First-principles data

formula  symmetry  theory  transverse speed of sound in a polycrystal [km/s]  elastic Debye temperature [K]
Na8S3O  Pm-3m  GGA-PBEsol  2.996  361.4